First-principles data

PtAu [R-3m] by MACE-MPA-0 (machine-learned potential) => unit cell volume (hexagonal axes) 100.2 Å³, number of formula units Z 3, volume per atom 16.69 Å³
Ti2K3ON3 [Pnma, orthorhombic] by r²SCAN => unit cell volume (Z = 4) 685.1 Å³, volume per atom 19.03 Å³
Nb2TaMnS6 [Cmc21, orthorhombic] by r2SCAN+rVV10 => unit cell volume 778.8 Å³, number of formula units Z 4, volume per atom 19.47 Å³
AuAgCl4 [C2/m, monoclinic] by PET-OMAD-S+D3(BJ) (machine-learned potential) => unit cell volume (Z = 2) 283.4 Å³
CrTi8 [I4/mmm, tetragonal] by HSE => unit cell volume 299.7 Å³, number of atoms in the cell 18, volume per atom 16.65 Å³
CoCa4 [Pm-3m, cubic] by GGA-PBEsol => unit cell volume 161.2 Å³, number of formula units Z 1
Cu4Pt3Mn [Immm, orthorhombic] by r²SCAN => unit cell volume 213.4 Å³, number of atoms in the cell 16, volume per atom 13.34 Å³
C40 CrSi2 [P6222, hexagonal] by GGA-PBEsol => unit cell volume 104.3 Å³, number of formula units Z 3
Lu3Si7 [Cmmm] by r²SCAN => unit cell volume (20 atoms) 350.0 Å³
CdHgMg2Te4 [P3m1, trigonal] by PBEsol+D3 => unit cell volume 267.9 Å³, number of formula units Z 1
Sr3V2W2O12 [P4/mmm] by r2SCAN+U => unit cell volume 233.9 Å³, number of formula units Z 1, volume per atom 12.31 Å³
Sr2AuGa [Amm2] by r²SCAN => unit cell volume (8 atoms) 244.5 Å³